Calculated properties

- Bi₂CaO₆Si (No. 33): r²SCAN net moment per formula unit 0.00 μB
- Ca2NiWO6 (P21/c): r²SCAN (remark: other calculations of this phase find no net moment) magnetic moment 2.0 μB/formula unit
- B₂CMg (No. 65): r²SCAN magnetic moment 0.00 μB per formula unit
- Cd₂IKO₆ (No. 146): r²SCAN total magnetic moment 0.00 μB per formula unit